According to DFT (r2SCAN), Sn₄PdNi₃Ca₂ [P4̄m2, no. 115] has a width of the hyperbolic region of 0.00 eV and an interband ε_2 averaged over 800–2500 nm of 38. According to DFT (r2SCAN), AgPt₄Fe₃ [P4/mmm, no. 123] has a width of the hyperbolic region of 0.00 eV and an interband ε_2 averaged over 800–2500 nm of 28. According to DFT (r2SCAN), Pd₁₀LaSr [Pmmm, no. 47] has a width of the hyperbolic region of 0.00 eV and an interband ε_2 averaged over 800–2500 nm of 34. According to DFT (r2SCAN), Sc2HfNb3N6 [C2/m] has a width of the hyperbolic region of 0.59 eV and an interband ε_2 averaged over 800–2500 nm of 32. According to DFT (r2SCAN), In₄PtRhSr₂ [Amm2, no. 38] has a width of the hyperbolic region of 0.00 eV and an interband ε_2 averaged over 800–2500 nm of 28. According to DFT (r2SCAN), AgPt₃B [Imm2, no. 44] has a width of the hyperbolic region of 0.00 eV and an interband ε_2 averaged over 800–2500 nm of 32. According to DFT (r2SCAN), Mo₅Ta [Cmmm, no. 65] has a width of the hyperbolic region of 0.00 eV and an interband ε_2 averaged over 800–2500 nm of 32. At the DFT (r2SCAN) level, AlCuGd [P6̄2m, no. 189] shows a width of the hyperbolic region of 0.00 eV and an interband ε_2 averaged over 800–2500 nm of 33. According to DFT (r2SCAN), OsLiO₄ [P2/c, no. 13] has a width of the hyperbolic region of 1.21 eV and an interband ε_2 averaged over 800–2500 nm of 6.5. At the DFT (r2SCAN) level, PtV₈ [I4/mmm, no. 139] shows a width of the hyperbolic region of 0.00 eV and an interband ε_2 averaged over 800–2500 nm of 54. According to DFT (r2SCAN), Al₂Zn₂Ag₃ [P1̄, no. 2] has a width of the hyperbolic region of 0.00 eV and an interband ε_2 averaged over 800–2500 nm of 51. At the DFT (r2SCAN) level, Au₂La₃Ca [Pmc2₁, no. 26] shows a width of the hyperbolic region of 0.00 eV and an interband ε_2 averaged over 800–2500 nm of 35. According to DFT (r2SCAN), ZnPdZr [P6₃/mmc, no. 194] has a width of the hyperbolic region of 0.00 eV and an interband ε_2 averaged over 800–2500 nm of 33. According to DFT (r2SCAN), Al₄Pt₃Y₂Ge [P4̄m2, no. 115] has a width of the hyperbolic region of 0.00 eV and an interband ε_2 averaged over 800–2500 nm of 36. According to DFT (r2SCAN), Al₃La₂Si₄ [Cmce, no. 64] has a width of the hyperbolic region of 0.00 eV and an interband ε_2 averaged over 800–2500 nm of 43. According to DFT (r2SCAN), Ca2LaAg2 [P4/mbm] has a width of the hyperbolic region of 0.00 eV and an interband ε_2 averaged over 800–2500 nm of 36.